rhombohedral BaNi2Cd (R-3m)
functional: PBEsol
bulk modulus B_0: 61 GPa

tetragonal Ag2HgO2 (P43212)
functional: r2SCAN
bulk modulus B_0: 54 GPa

orthorhombic ZnSe2O5 (Pbcn)
functional: r2SCAN
bulk modulus B_0: 70 GPa

tetragonal MgHfIn2 (P4/mmm)
functional: r2SCAN
bulk modulus B_0: 82 GPa

monoclinic Y4Pt3Ag (Pm)
functional: r2SCAN
bulk modulus B_0: 99 GPa

orthorhombic BiSb (Pnma)
functional: r2SCAN
bulk modulus B_0: 21 GPa

LaYGaGe (Amm2)
functional: r2SCAN
bulk modulus B_0: 68 GPa

1H-CaAlSi (P-6m2)
functional: r2SCAN
bulk modulus B_0: 61 GPa

tetragonal TiNbC2 (P4/mmm)
functional: r2SCAN
bulk modulus B_0: 290 GPa

monoclinic K3PdF6 (P21/c)
functional: r2SCAN
bulk modulus B_0: 38 GPa

tetragonal Ni2AuCu (P4/mmm)
functional: PBEsol
bulk modulus B_0: 199 GPa

monoclinic Cu3Au4Zn2 (C2/m)
functional: r2SCAN
bulk modulus B_0: 149 GPa

rhombohedral SiAsSe3 (R-3)
functional: r2SCAN+rVV10
bulk modulus B_0: 18 GPa

rhombohedral SrMg2Au2Ge2 (R-3m)
functional: r2SCAN
bulk modulus B_0: 67 GPa

hexagonal PtZn3 (P63/mmc)
functional: HSE06
bulk modulus B_0: 132 GPa

hexagonal Hf5ZnSb3 (P63/mcm)
functional: r2SCAN
bulk modulus B_0: 129 GPa